Task: estimate the r2SCAN meta-GGA result for AgCuF8Ni2 (Cmmm).
Answer: energy above hull 38 meV/atom, cohesive energy 3.81 eV/atom, states at Fermi level 0.30 per eV per atom, unenhanced Sommerfeld coefficient 8.5 mJ/(mol K²) and density 5.10 g/cm³

Task: estimate the r2SCAN meta-GGA result for MnNbTi4 (C2/m).
Answer: energy above hull 52 meV/atom, cohesive energy 4.72 eV/atom, states at Fermi level 0.80 per eV per atom, unenhanced Sommerfeld coefficient 11.28 mJ/(mol K²) and density 5.92 g/cm³